First-principles data

AsCa4OP (I4mm, #107), calculated at 300 K / r²SCAN / size of cubic forces relative to harmonic forces in per cent for classical thermal motion: 15 / 100 × τ_4ph⁻¹/τ_total⁻¹ for heat-carrying modes: 22 / percentage of κ_lat carried by phonon coherences: 15
La0.75Y0.13Al0.12O1.5 glass / r²SCAN (remark: a learned potential made the glass) / static dielectric constant: 22.368
scandium sesquiselenide (Pnma, #62), +4.5% equibiaxial strain in (001) / GGA-PBEsol (remark: without LO-TO splitting) / highest-frequency Γ mode without LO–TO splitting: 267 1/cm
AlHf3N (Cmcm, #63) / r²SCAN / Hf RMS displacement per axis at 298 K: 0.059 angstrom / Al RMS displacement per axis at 298 K: 0.071 angstrom / N RMS displacement per axis at 298 K: 0.065 angstrom
In2Ir3La5 (I213, #199) / r²SCAN / abs. cross section per particle volume (small sphere in water, 400–700 nm): 13 μm²/μm³ / abs. cross section per particle volume (small sphere in water, 700–1350 nm): 7.0 μm²/μm³
MgO3RbSc (Cmcm, #63) / r2SCAN shifted to the HSE06 gap / refractive index at 589 nm for light polarized along a: 1.80 / refractive index for 589 nm light polarised parallel to the b-axis: 1.86 / RI at 589 nm (along c): 1.80
Ni2Pd3 (C2/c, #15) / r²SCAN / magnetization M: 0.55 μ_B/atom
Y2Al2GeSi (Amm2) / r²SCAN / C44: 87.3 GPa / C55: 59.4 GPa / C66: 49.9 GPa